Bi3As5Te6 (space group Pm, no. 6) was studied in PBEsol, where its volume equals 28.2 Å^3/atom. Within r2SCAN, Mg4In3Bi (space group Pmma) is found to have a 5s orbital population per In atom (occupied states) of 1.6, an EF-referenced center of mass of the occupied In 5s partial DOS of -5.29 eV, a 5p orbital population per In atom (occupied states) of 2.7, an EF-referenced center of mass of the occupied In 5p partial DOS of -2.96 eV, a 6s orbital population per Bi atom (occupied states) of 1.9 and an EF-referenced center of mass of the occupied Bi 6s partial DOS of -11.17 eV. InPt9Zr2 (space group P4/mmm, no. 123) was studied in r2SCAN, where its Bader partial charge averaged over Zr sites equals 1.96 e, its Bader partial charge averaged over Pt sites equals -0.56 e and its Bader partial charge averaged over In sites equals 1.11 e. Within PBEsol, NiPdIn4 (space group P4/mmm) is found to have a volume of 20.3 Å^3/atom. SnFeF6 (space group C2/m, no. 12) was studied in r2SCAN+U, where its Curie-Weiss temperature θCW equals -26 K. Within r2SCAN+rVV10, telluronevskite (Bi3TeSe2) (space group P-3m1) is found to have an EF-referenced center of mass of the occupied Te 5p partial DOS of -2.97 eV, a 4p orbital population per Se atom (occupied states) of 4.5 and an EF-referenced center of mass of the occupied Se 4p partial DOS of -3.15 eV. Within r2SCAN, Ga2PtPd5 (space group Pbam, no. 55) is found to have a N(EF) with SOC of 0.79 per eV per atom. In2Te (space group P-3m1, no. 164) was studied in r2SCAN, from the elastic constants, where its compressional wave speed in the polycrystal equals 2.76 km/s, its shear-wave speed in the polycrystal equals 1.59 km/s and its elastic Debye temperature equals 159 K. Within r2SCAN + SOC, AlFe14Ti (space group Cmmm, no. 65) is found to have a magnetization due to electron spin of 2.05 T. FrHPO3F (space group P-1) was studied in HSE06, where its calculated minimum direct band gap equals 6.72 eV, its calculated SOC-corrected band gap equals 6.69 eV and its calculated min. direct gap (incl. SOC) equals 6.69 eV. Within r2SCAN, TaNiRh (space group P63/mmc) is found to have a formation energy per atom of -0.44 eV per atom. Within r2SCAN, LiAgN2O6 (space group C2/c, no. 15) is found to have an EFG tensor eigenvalue Vzz for N of -0.93 ×10²¹ V/m², an electric field gradient asymmetry η at the nitrogen nucleus of 0.16, a magnitude of CQ(N) of 0.462 MHz and a maximum nitrogen nuclear quadrupole resonance (NQR) frequency of 0.365 MHz. VScCa2O6 (space group P21/c, no. 14) was studied in r2SCAN, where its calcium phonon band centre equals 201 cm⁻¹, its scandium phonon band centre equals 287 cm⁻¹, its vanadium phonon band centre equals 296 cm⁻¹ and its oxygen phonon band centre equals 405 cm⁻¹. MnZnBaO4 (space group Fmm2, no. 42) was studied in HSE06, where its total magnetic moment per atom equals 0.00 μ_B/atom. Within r2SCAN, AlCrB (space group Cmcm, no. 63) is found to have a lightness in the CIE L*a*b* color space of 76, a CIE a* of 1, a CIE b* of 4 and a CIELAB chroma of 4. HgZn2Se3 (space group Cc) was studied in HSE06, where its calculated minimum direct band gap equals 1.44 eV. HfSe2Br2 (space group C2/m) was studied in HSE06+D3(BJ) (remark: doubtful), where its orientationally averaged effective hole mass (harmonic average) equals 1.172 m_e. Within r2SCAN, GaAuRb2H6 (space group Cm, no. 8) is found to have an energy offset between the first and second valence bands of 0.38 eV. ZnPtHf2 (space group Amm2, no. 38) was studied in r2SCAN, where its C44 equals 22.9 GPa, its C55 equals 92.9 GPa and its C66 equals 110 GPa. Within rVV10, P substituting for Se (site 4 of 5) in Hf4S3Se5 (space group P3m1) (1 in 20) is found to have a calculated electronic gap between occupied and empty levels of 0.000 eV. Within r2SCAN, TaAcCeN4 (space group Cmcm, no. 63) is found to have an electron mass parallel to the a-axis of 1.6 m_e and an effective electron mass in the c direction of 1.8 m_e. A Mg-on-Zn antisite in ZnMg4Se5 (space group R3m, no. 160) was studied in DD-RSH-CAM, where its trap level Et − Ev (+2/0) equals 0.32 eV and its trap depth Ec − Et (+2/0) equals 3.69 eV. Within r2SCAN+rVV10, Pm-3m BaMoO3(111) on Immm Li2PdO2(011) is found to have a minimum interfacial distance of 1.85 angstrom and an interface dipole potential step ΔV of 1.06 eV. Within HSE06, S on F's site in SrAlF5 (space group P21/c) (site 4e at 0.22 0.61 0.85) (remark: further charges may be stable) is found to have a trap level Et − Ev (+3/+2) of 2.17 eV, a trap depth Ec − Et (+3/+2) of 7.65 eV, a trap level Et − Ev (+2/+1) of 2.83 eV, a trap depth Ec − Et (+2/+1) of 6.99 eV, a trap level Et − Ev (+1/0) of 4.03 eV and a trap depth Ec − Et (+1/0) of 5.79 eV. Within HSE06, HfSeH2 (space group Pmn21, no. 31) (under uniaxial strain of -2% in the [100] direction) is found to have a calculated lowest direct bandgap of 0.891 eV, a total energy per atom referenced to zero strain of 3.620 meV atom⁻¹ and a stress along the uniaxial loading direction (positive for tension) of -4.872 GPa. Within r2SCAN+rVV10, Hg2GeO4 (space group Fddd) is found to have a ΔE_hull of 18 meV atom⁻¹, an E_coh of 3.47 eV per atom, a calculated density of 8.90 g/cc and a formation energy E_f calculated with spin–orbit coupling (SOC) of -1.048 eV per atom. Within HSE06, C substituting for O next to an O vacancy defect in bixbyite In2O3 (space group Ia-3, no. 206) (remark: C_O–v_O(+6) may not be converged; the host may rearrange around C_O–v_O(+4)) is found to have a trap level Et − Ev (+6/+4) of 1.50 eV and a trap depth Ec − Et (+6/+4) of 1.10 eV. Within r2SCAN, Rh4Pd3CaO12 (space group Im-3, no. 204) is found to have a volume of 10.6 Å^3/atom. NiY6Se3S2 (space group C2/m, no. 12) was studied in HSE06, where its calculated VBM–CBM gap equals 0.00 eV. MgZnS2 (space group Pna21) was studied in HSE06, where its calculated VBM–CBM gap equals 4.03 eV. Within r2SCAN, In2Y4O (space group P21/m, no. 11) is found to have a PDOS(EF) of yttrium 4d orbitals per eV per atom of Y of 0.37, a PDOS(EF) of indium 5s orbitals per eV per atom of In of 0.010, a PDOS(EF) of indium 5p orbitals per eV per atom of In of 0.30 and a PDOS(EF) of oxygen 2p orbitals per eV per atom of O of 0.027. Within HSE06, Eu on Sr's site in amorphous SrTiO3 (mean over sites) (remark: this method missed its lab check; a learned potential made the glass) is found to have a vertical (Franck–Condon) +1 → 0 transition level above the VBM of 3.99 eV, a vertical charge transition level below the CBM, charge +1 to 0 of 0.81 eV, a vertical (Franck–Condon) 0 → +1 transition level above the VBM of 1.51 eV and a vertical charge transition level below the CBM, charge 0 to +1 of 3.29 eV.